Computed values

| formula | symmetry | method | conventional cell volume (Z = 2) [Å³] | volume per atom [Å³] |
|---|---|---|---|---|
| MgAg2SnSe4 | I-4 | GGA-PBEsol | 427.2 | 26.70 |